Simulation summary

* Ga2Al4P3As3 (Pm), -1.5% biaxial strain in the (001) plane: PBEsol mean electron effective mass 0.32 m_e
* MnFe6Ge (P-6m2): PBEsol (remark: doubtful) density of states within about 0.4 eV of the Fermi level 1.084 states/eV per atom, spin polarisation near the Fermi level -5.05 %, largest spin moment on one atom 2.386 μB
* amorphous Ti11.7Te21.7O66.7: r2SCAN+rVV10 (remark: a learned potential made the glass) Cahill-Pohl minimum thermal conductivity at 300 K 0.70 W/(m K), Cahill-Pohl minimum thermal conductivity at high temperature 0.74 W/(m K), longitudinal speed of sound 3.71 km/s, transverse speed of sound 2.14 km/s
* Ti3Ru (Immm): PET-OMat-S (machine-learned potential) lowest optical phonon at the zone centre (negative if imaginary) 156.5 cm⁻¹
* FeGe2 (iron digermanide) (I4/mcm): HSE06 density of states within about 0.4 eV of the Fermi level 0.259 states/eV per atom, spin polarisation near the Fermi level 22.77 %, largest spin moment on one atom 2.687 μB; vs measured: ordered moment 1 μB (for Fe, 4.2 K, approximate)
* La3Ti2TaO11 (Pmc21): r²SCAN mean electron effective mass 2.20 m_e
* AgInGeO4 (I-4): MACE-MPA-0 (machine-learned potential) bulk modulus 57 GPa
* Y2MnZrS6 (R3), +1.6% (10-10) biaxial strain, out-of-plane dimension fixed: HSE06 largest spin moment on one atom 4.533 μB, energy relative to the unstrained cell 5.309 meV/atom, mean in-plane stress, positive in tension 2.351 GPa
* Sr2V2O7, (110) film, about 12 Å thick (on the ordered crystal's own axes), with Se for the outermost O: HSE06 calculated band gap 3.19 eV
* InAsS3 (Cmc21): rVV10 lowest optical phonon at the zone centre (negative if imaginary) 25.86 cm⁻¹
* Nb2MoRh (P4/mmm): r²SCAN electrons per atom (filled shells, Nb 4d) 4.1, band centre from the Fermi level (filled shells, Nb 4d) -2.87 eV, electrons per atom (filled shells, Mo 4d) 5.3, band centre from the Fermi level (filled shells, Mo 4d) -2.45 eV, electrons per atom (filled shells, Rh 4d) 8.2, band centre from the Fermi level (filled shells, Rh 4d) -3.57 eV
* (001) RuIn3 surface (P42/mnm), In-terminated, with In beneath: r²SCAN work function 3.66 eV
* Ba2Sr3Pd (Immm), (100) surface, 11.0 Å film: HSEsol calculated band gap 0.00 eV
* PrOI (praseodymium oxyiodide) (P4/nmm), valence-band holes: HSE06 Seebeck coefficient at 300 K (doping 1e+18 per cm³) 639 μV/K, Seebeck coefficient at 300 K (doping 1e+19 per cm³) 441 μV/K, Seebeck coefficient at 300 K (doping 1e+20 per cm³) 246 μV/K, Seebeck coefficient at 300 K (doping 1e+21 per cm³) 91 μV/K
* GeSi7 (P-43m), Ga_Ge defect: DD-RSH-CAM transition level above valence band (0/-1) 0.05 eV, transition level below conduction band (0/-1) 0.89 eV
* Na2GeO3 (sodium germanate) (Cmc21): r²SCAN highest polar longitudinal frequency 868 cm-1